Calculated properties

Th₄CuAl₇ [Fmm2] | DFT (r2SCAN) | net moment m per formula unit 0.00 μB